First-principles data

compound  space group  theory  remark  highest Γ-point phonon frequency [cm⁻¹]
SrAgGaN  P4/nmm  GGA-PBEsol  without LO-TO splitting  734